Compound  Space group  Theory  Result
Ti₃Fe₂Cu  P4/mmm  DFT (r2SCAN)  Curie point 811 K; mean-field ordering temperature 1010 K; Curie–Weiss temperature 1010 K
Ac₂MgCrO₆  P2₁/c  r2SCAN+U  Curie point 13 K; mean-field ordering temperature 22 K; Curie–Weiss temperature 22 K; magnon band width 18 meV; spin wave stiffness D 16 meV Å²; exchange stiffness A 0.11 pJ/m
VCo5  Cmmm  DFT (r2SCAN)  Curie point 1170 K; mean-field ordering temperature 1500 K; magnon band width 703 meV
Rb₃AlF₇  P4/mbm  DFT (r2SCAN)  Curie point 52 K; mean-field ordering temperature 119 K; Curie–Weiss temperature 101 K; magnon band width 498 meV
MnCr₂F₈  I4̄2m  r2SCAN+U  Curie point 17 K; mean-field ordering temperature 30 K; Curie–Weiss temperature 30 K; magnon band width 8.5 meV; spin wave stiffness D 8.9 meV Å²; exchange stiffness A 0.32 pJ/m
ZnVSiO5  P-1  r2SCAN+U  Curie point 22 K; mean-field ordering temperature 57 K; Curie–Weiss temperature 57 K; magnon band width 58 meV; spin wave stiffness D 30 meV Å²; exchange stiffness A 0.14 pJ/m
TiVCrMn  P4mm  DFT (r2SCAN)  Curie point 1720 K; mean-field ordering temperature 2620 K; Curie–Weiss temperature -3180 K; magnon band width 951 meV
LuTiO₃ perovskite  -  r2SCAN+U  Curie point 58 K; mean-field ordering temperature 81 K; Curie–Weiss temperature 81 K; magnon band width 81 meV; spin wave stiffness D 102 meV Å²; exchange stiffness A 0.72 pJ/m
CaIrBr₆  C2/m  r2SCAN+rVV10  Curie point 11 K; mean-field ordering temperature 15 K; Curie–Weiss temperature 15 K; magnon band width 14 meV; spin wave stiffness D 51 meV Å²; exchange stiffness A 0.08 pJ/m
MgCo₂SbO₆  R3  r2SCAN+U  Curie point 47 K; mean-field ordering temperature 57 K; Curie–Weiss temperature 57 K; magnon band width 22 meV; spin wave stiffness D 60 meV Å²; exchange stiffness A 0.70 pJ/m
YSc₂Al  P4/mmm  DFT (r2SCAN)  Curie point 218 K; mean-field ordering temperature 302 K; Curie–Weiss temperature 302 K; magnon band width 466 meV
AlCrTaO₆  P4₂nm  r2SCAN+U  Curie point 19 K; mean-field ordering temperature 25 K; Curie–Weiss temperature 25 K; magnon band width 12 meV; spin wave stiffness D 26 meV Å²; exchange stiffness A 0.23 pJ/m
ZrMnNiAl₅  I4mm  DFT (r2SCAN)  Curie point 555 K; mean-field ordering temperature 717 K; Curie–Weiss temperature 717 K; magnon band width 151 meV
Sr₄AuO₆  R3̄c  DFT (r2SCAN)  Curie point 97 K; mean-field ordering temperature 126 K; Curie–Weiss temperature 126 K; magnon band width 128 meV
Zr3AuZn8  R3m  DFT (r2SCAN)  Curie point 215 K; mean-field ordering temperature 420 K; magnon band width 551 meV
L12 La₃In  Pm3̄m  DFT (r2SCAN)  Curie point 89 K; mean-field ordering temperature 122 K; Curie–Weiss temperature 122 K; magnon band width 353 meV